First-principles data

crystal & space group & case & theory & result \\
\hline
F8Fr4Rb3 & C2/m, No. 12 & - & r²SCAN & energy above the convex hull 72 meV/atom; density of states at the Fermi level 0.63 per eV per atom; γ_band 22.1 mJ/(mol K²); calculated density 5.12 g/cm³; ΔEf with SOC -2.596 eV atom⁻¹ \\
TaNb4CN4 & I4mm & (110) surface, 4.4 Å film & PBEsol+DMFT & electronic heat capacity coefficient 10.97 mJ/(mol K²) \\
Pt4Pd4Ga & I4/mmm & - & PBEsol+DMFT & electronic heat capacity coefficient 24.831 mJ/(mol K²) \\
MgHfPt2 & Cmcm & - & r²SCAN & energy above the convex hull 28 meV/atom; cohesive energy (E_coh) 5.90 eV atom⁻¹; density of states at the Fermi level 0.49 per eV per atom; γ_band 4.64 mJ/(mol K²); calculated density 14.23 g/cm³; ΔEf with SOC -1.015 eV atom⁻¹ \\